formula & space group & functional & result \\
\hline
Bi$_{2}$CaO$_{8}$Ru & #10 & DFT-r2SCAN & Bi quadrupolar coupling constant C$_{Q}$ (absolute value) 202 MHz; max. NQR freq. (Bi) 33.6 MHz; principal component of the electric field gradient at the ruthenium site 9.50 ×10²¹ V/m²; Ru-site field-gradient asymmetry parameter 0.47; Ru quadrupolar coupling constant C$_{Q}$ (absolute value) 106 MHz; max. NQR freq. (Ru) 30.5 MHz \\
Fe$_{3}$Mo & #225 & DFT-r2SCAN & small-sphere absorption in water over the 400–700 nm range 9.0 μm²/μm³; small-sphere absorption in water over the 700–1350 nm range 4.1 μm²/μm³ \\